According to TM, Fe2Mn (space group P-3m1) (remark: another spin order may be lower) has a total magnetic moment of 5.18 μB/formula unit.